Calculated properties

At the r²SCAN level, MnP-type rhodium silicide shows a mean linear thermal expansion at 300 K of 8.8 ppm/K, a fully quasi harmonic thermal expansion at 300 K of 9.3 ppm/K, a mean Gruneisen parameter at 300 K of 1.92, a thermal pressure at 300 K of 5.1 MPa/K and a zero point swelling of 0.50 % of volume.
At the r2SCAN+U level, delafossite palladium cobaltate (space group R-3m) shows a mean linear thermal expansion at 300 K of 5.9 ppm/K, a mean linear thermal expansion from 300 to 1000 K of 7.5 ppm/K, a fully quasi harmonic thermal expansion at 300 K of 6.1 ppm/K, a mean Gruneisen parameter at 300 K of 1.34, a thermal pressure at 300 K of 3.8 MPa/K and a zero point swelling of 0.74 % of volume.
According to r²SCAN, RuIr3O8 (space group Immm) has a mean linear thermal expansion at 300 K of 3.6 ppm/K, a mean linear thermal expansion from 300 to 1000 K of 5.1 ppm/K, a fully quasi harmonic thermal expansion at 300 K of 3.7 ppm/K, a mean Gruneisen parameter at 300 K of 1.09, a thermal pressure at 300 K of 3.0 MPa/K and a zero point swelling of 0.64 % of volume.